Calculated properties

| Compound | Space group | Functional | Result |
|---|---|---|---|
| Sr2RhAg | P4/mmm | r2SCAN | energy above the convex hull 83 meV per atom; cohesive energy per atom 3.16 eV per atom; density of states at the Fermi energy 0.29 per eV per atom; band value of the electronic specific heat coefficient 2.72 mJ/(mol K²); ρ_calc 6.12 g cm⁻³ |
| MnTa4S8 | P6_3/mmc, No. 194 | r2SCAN | energy above the convex hull 0.0 meV per atom; cohesive energy per atom 5.78 eV per atom; density of states at the Fermi energy 0.36 per eV per atom; band value of the electronic specific heat coefficient 11.0 mJ/(mol K²); ρ_calc 7.08 g cm⁻³; formation enthalpy with spin-orbit coupling -1.263 eV per atom |
| MgZrCuAg | F-43m | r2SCAN | energy above the convex hull 62 meV per atom; cohesive energy per atom 3.67 eV per atom; density of states at the Fermi energy 0.41 per eV per atom; band value of the electronic specific heat coefficient 3.84 mJ/(mol K²); ρ_calc 6.79 g cm⁻³ |
| ZrTaRh2 | P4/mmm, No. 123 | PBEsol+DMFT | electronic heat capacity coefficient 8.140 mJ/(mol K²) |
| MgCuAu4Zn2 | R-3m, No. 166 | r2SCAN | energy above the convex hull 11 meV per atom; cohesive energy per atom 3.07 eV per atom; density of states at the Fermi energy 0.25 per eV per atom; band value of the electronic specific heat coefficient 4.64 mJ/(mol K²); ρ_calc 13.31 g cm⁻³; formation enthalpy with spin-orbit coupling -0.294 eV per atom |
| YSeS | P2_1/c, No. 14 | r2SCAN | energy above the convex hull 51 meV per atom; cohesive energy per atom 5.10 eV per atom; density of states at the Fermi energy 0.06 per eV per atom; band value of the electronic specific heat coefficient 0.42 mJ/(mol K²); ρ_calc 5.12 g cm⁻³ |
| FrAmSe2 | R-3m, No. 166 | r²SCAN+rVV10 | energy above the convex hull 0.0 meV per atom; density of states at the Fermi energy 0.66 per eV per atom; band value of the electronic specific heat coefficient 6.24 mJ/(mol K²); ρ_calc 7.52 g cm⁻³; formation enthalpy with spin-orbit coupling -1.758 eV per atom |
| Y3Mg2Pd4 | C2/m, No. 12 | r2SCAN | energy above the convex hull 52 meV per atom; cohesive energy per atom 4.32 eV per atom; density of states at the Fermi energy 0.47 per eV per atom; band value of the electronic specific heat coefficient 9.90 mJ/(mol K²); ρ_calc 6.43 g cm⁻³ |